Mg (Im-3m)
functional: PBEsol
volume of the unit cell (2 atoms): 44.87 Å³

Ga3SbSe3Te3 (Cm)
functional: PBEsol
volume of the unit cell (20 atoms): 553.1 Å³

rhombohedral Sb (No. 166)
functional: r²SCAN
volume of the unit cell (hexagonal axes, 6 atoms): 189.5 Å³

Nb<sub>4</sub>SnBa<sub>6</sub>O<sub>18</sub> (No. 166)
functional: r²SCAN
volume of the unit cell (hexagonal axes, 87 atoms): 1248 Å³

Ag<sub>3</sub>CsBr<sub>4</sub> (No. 221)
functional: r²SCAN
volume of the unit cell: 246.8 Å³
number of formula units Z: 1
volume per atom: 30.85 Å³

C15 Pt<sub>2</sub>Ca (No. 227)
functional: PET-OMat-S (machine-learned potential)
volume of the unit cell (Z = 8): 457.7 Å³
volume per atom: 19.07 Å³

Pd2CrSe6 (C2/m)
functional: r2SCAN+rVV10
volume of the unit cell: 386.8 Å³
number of formula units Z: 2

Cu<sub>2</sub>PdCo<sub>3</sub> (No. 156)
functional: PBEsol
volume of the unit cell (6 atoms): 69.47 Å³

Y<sub>3</sub>SiS<sub>2</sub> (No. 164)
functional: r²SCAN
volume of the unit cell (Z = 1): 136.3 Å³

TaZr<sub>2</sub>VSi<sub>4</sub> (No. 25)
functional: PBE
volume of the unit cell (Z = 1): 132.4 Å³

NiAs-type TiS
functional: PBEsol
volume of the unit cell: 57.05 Å³
number of atoms in the cell: 4

ZrCs<sub>2</sub>Br<sub>4</sub>F<sub>2</sub> (No. 12)
functional: r2SCAN+rVV10
volume of the unit cell: 551.3 Å³
number of atoms in the cell: 18

Mn<sub>4</sub>Sm<sub>3</sub>SrO<sub>12</sub> (No. 6)
functional: PBE+U
volume of the unit cell (Z = 1): 238.8 Å³
volume per atom: 11.94 Å³

Ir<sub>2</sub>W (No. 62)
functional: r²SCAN
volume of the unit cell (12 atoms): 175.6 Å³

ZrHf<sub>3</sub>N<sub>2</sub> (No. 38)
functional: PBEsol
volume of the unit cell: 182.9 Å³
number of formula units Z: 2

Al<sub>3</sub>B<sub>2</sub>As<sub>4</sub>Sb (No. 160)
functional: PET-MAD-S 1.6 (machine-learned potential)
volume of the unit cell (hexagonal axes, Z = 3): 606.7 Å³